Computed values

crystal, symmetry, method, result
Ca2AgO3, C2/m, DFT (r2SCAN), cell volume V (12 atoms) 162.7 Å³; volume per atom 13.56 Å³
BiRuTcO6, P-31c, DFT (r2SCAN), cell volume V 231.5 Å³; number of formula units Z 2